First-principles data

r2SCAN+U+rVV10 predicts that PbCuAsO4 (space group No. 13) (temperature: 300) has a r²SCAN+U Boltzmann transport lattice thermal conductivity κ_lat along [001] at 300 K of 2.36 W/(m K).